Simulation summary

S (C222<sub>1</sub>) by r²SCAN+D3(BJ) -> computed E<sub>g</sub>^dir 2.041 eV